Computed values

silicon (Si), substitutional Te complexed with substitutional Au | r2SCAN meta-GGA | (+1/0) CTL above the VBM: 0.30 eV | (0/-1) CTL above the VBM: 0.71 eV
orthorhombic TaCuSi (Pnma) | r2SCAN meta-GGA | ΔE_f: -0.4 eV per atom
trigonal BaInAlF6 (P3m1) | r2SCAN meta-GGA | energy above hull (E_hull): 50 meV atom⁻¹ | cohesive energy of the solid: 5.01 eV per atom | density ρ: 5.00 g/cc
orthorhombic Li2B3O4N (Cmc2_1) | r2SCAN meta-GGA | density ρ: 3.08 g/cc | cohesive energy of the solid: 6.03 eV per atom
zinc blende beryllium telluride | r2SCAN meta-GGA | highest LO frequency of the IR-active modes: 497 cm⁻¹
gallium nitride (GaN), N self-interstitial complexed with a Sc atom occupying a Ga lattice site | HSE06 hybrid DFT | (+2/+1) CTL above the VBM: 0.51 eV | (+2/+1) CTL below the CBM: 2.69 eV | (+1/0) CTL above the VBM: 1.39 eV | (+1/0) CTL below the CBM: 1.81 eV | (0/-1) CTL above the VBM: 2.40 eV | (0/-1) CTL below the CBM: 0.79 eV
epsilon-nickel nitride, 2p core orbital of nickel, reference: NiAl, in space group 221 | r2SCAN meta-GGA | core-level binding energy referenced to the Fermi level: 852.44 eV | XPS binding energy shift: -0.36 eV | core-level shift excluding final-state screening: -0.09 eV | final-state contribution to the CLS: -0.28 eV
ZnIn3AsTe4 (P1) | PET-OMAD-S (machine-learned potential) | V/N: 32 A^3/atom
RbSb (P21/c), (100) surface | r²SCAN+rVV10 | E_vac − E_VBM: 2.6 eV
hexagonal ordered Zr0.5Ti0.5Sb0.5P0.5 (P6_3mc) | r2SCAN meta-GGA | theoretical bandgap energy: 0.0 eV
tetragonal PdNiSn4 (P4/mmm), (101) facet, 7.3 Å film | HSE06 hybrid DFT | N(E) within ~0.2 eV of E_F: 0.373 states/eV per atom
tetragonal Rb3Re2NCl10 (I4/mmm) | r²SCAN+rVV10 | magnitude of m_s(Re) with SOC: 0.76 Bohr magnetons | magnitude of m_s(N) with SOC: 0.27 Bohr magnetons
Heusler Cu2MnIn | vdW-DF-cx | lattice parameter a: 6.115 Å; vs experimental value: a = 6.186 Å (L2_1 (Heusler))
monoclinic Ca4GeN4 (P2_1/c), conduction electrons | HSE06 with spin–orbit coupling | maximum PF/τ at 300 K: 2.5 ×10¹⁰ W/(m K² s) | maximum PF/τ at 600 K: 6.6 ×10¹⁰ W/(m K² s) | maximum PF/τ at 900 K: 11 ×10¹⁰ W/(m K² s)
orthorhombic Sc2Ru5B4 (Pbam) | r2SCAN meta-GGA | imaginary part of the dielectric constant due to interband transitions at 0.5 eV: 16 | imaginary part of the dielectric constant due to interband transitions at 0.75 eV: 19 | imaginary part of the dielectric constant due to interband transitions at 1 eV: 16 | imaginary part of the dielectric constant due to interband transitions at 1.25 eV: 15 | imaginary part of the dielectric constant due to interband transitions at 1.5 eV: 15 | imaginary part of the dielectric constant due to interband transitions at 2 eV: 18
K2HgSnTe4 (I-42m), (301) surface | r2SCAN meta-GGA | surface energy: 0.3 J/m²
FeNb2O7 (P1) | r²SCAN+U+rVV10 | density ρ: 4.43 g/cc | E_hull (compound itself excluded from the hull): 142 meV atom⁻¹
CsReO4 (Pnma), (101) surface, ending in O over Cs, from the bulk band edges | r2SCAN meta-GGA | E_vac − E_VBM: 7.2 eV
C22H38Cl2O8P2Pt (P-1) | r²SCAN+rVV10 | energy above hull (E_hull): 172 meV atom⁻¹ | cohesive energy of the solid: 4.43 eV per atom | density ρ: 1.92 g/cc | DFT+SOC formation energy: -0.361 eV per atom
rock-salt ScBi (Fm-3m) | r2SCAN meta-GGA | phonon energy at which the cumulative resistivity at 77 K reaches 50% of its total: 9.8 meV
SrCuOSe (P63mc) | r²SCAN with spin–orbit coupling | μ₀M_spin: 0.08 T
BaZr0.25Ti0.75O3/SrZr0.75Hf0.25O3 on BaZr0.25Ti0.75O3(001) | a dielectric-dependent hybrid with spin–orbit coupling (remark: this method failed a lab check: barrier for electrons) | conduction band step from the first layer to the second layer: 1.944 eV
rhombohedral PbNiIn2O6 (R3) | r²SCAN+U shifted to the HSE06 gap | theoretical optical absorption onset relative to E_g: 0.74 eV | E_onset (direct absorption, α = 10/μm): 3.14 eV | direct optical absorption coefficient α at λ = 589 nm: 0.22 per μm | photovoltaic efficiency limit of a 0.5 μm film from direct optical transitions: 12.1 %
tetragonal CaFeO2 (P-42_1m) | r²SCAN+U shifted to the HSE06 gap | long-wavelength index of refraction: 2.08 | high-frequency relative permittivity: 4.34 | refractive index n (λ = 589 nm): 2.18 | Δn(λ → ∞): 0.078 | birefringence value (Δn) at λ = 589 nm: 0.131 | Abbe number: 14
tetragonal Ba2Au3Al4Ge (P-4m2) | r2SCAN meta-GGA | average QTAIM atomic volume of Ba: 25.2 Å³ | average QTAIM atomic volume of Au: 34.2 Å³ | average QTAIM atomic volume of Al: 11.4 Å³ | average QTAIM atomic volume of Ge: 27.5 Å³
trigonal FeTi3S6 (P-31c) | r2SCAN meta-GGA | net magnetic moment μ: 0.0 μB per atom; vs experimental value: FeTi3S6 (phase not stated): saturation moment per atom = 0.21 μB (saturation moment, per intercalated metal atom)
monoclinic C10H12Br4N2Pb (C2/m), (010) facet, outermost layer 2 H, subsurface 2 C, C2H2, 2 C and N2H2Br2, from the bulk band edges | HSE06 hybrid DFT | E_vac − E_VBM: 4.2 eV
NaPSe4 (Ama2) | r²SCAN with spin–orbit coupling | spin splitting of the valence band: 6 meV | conduction-band spin splitting: 34 meV
rhombohedral SrLa2SnO6 (R3), R3 order with 40% unlike pairs | DD-PBE0 (remark: doubtful: a label or description may not fit the structure that was computed) | theoretical bandgap energy: 5.6 eV
rhombohedral Ba2Mg(BO3)2 (R-3m), N atom occupying an O lattice site | r²SCAN with HSE06 band edges | emission linewidth at 300 K for electron capture by the 0 charge state: 0.72 eV
monoclinic Sr6Pd3Zn (P2_1/m) | r2SCAN meta-GGA | V_zz at the Zn nucleus: -4.06 ×10²¹ V/m² | quadrupole asymmetry parameter for zinc: 0.08 | magnitude of e²qQ/h at the Zn site: 12.0 MHz | Zn NQR frequency ν_NQR (highest line): 3.59 MHz
rhombohedral Rb2Sn2O3 (R-3m), mobile holes (h⁺) | r²SCAN with spin–orbit coupling | thermoelectric power (TEP) at 900 K with doping of 1e+18 per cubic centimetre: 476 μV/K | thermoelectric power (TEP) at 900 K with doping of 1e+19 per cubic centimetre: 282 μV/K | thermoelectric power (TEP) at 900 K with doping of 1e+20 per cubic centimetre: 120 μV/K